DFT results

Compound  Space group  Theory  Result
Hf4S5Se2Te  Cm  DFT-PBE  volume of the conventional unit cell 602.6 Å³; number of formula units Z 2; volume per atom 25.11 Å³
Na2ThTeO6  R-3  DFT-r2SCAN  cell volume V (hexagonal axes, Z = 3) 409.8 Å³